DFT results

At the G0W0 from r2SCAN level, Pb3SnTe4 (P4/mmm, No. 123) shows a theoretical G₀W₀ quasiparticle band gap of 0.71 eV.